SrIrSi (P4/nmm, No. 129) by PET-MAD-S 1.6 (machine-learned potential) (remark: doubtful: it relaxed to a cell whose proportions differ from the given one's by over 8%) → cell volume (6 atoms) 137.3 Å³, volume per atom 22.88 Å³
LaMo2O6 (P2_1, No. 4) by r2SCAN+U → cell volume (Z = 2) 251.5 Å³, volume per atom 13.97 Å³
TiWCu (P4/nmm, No. 129) by r2SCAN → cell volume (6 atoms) 87.46 Å³
TaV2MoSe6 (R3) by PBE (remark: doubtful) → unit-cell volume (hexagonal axes, 30 atoms) 612.7 Å³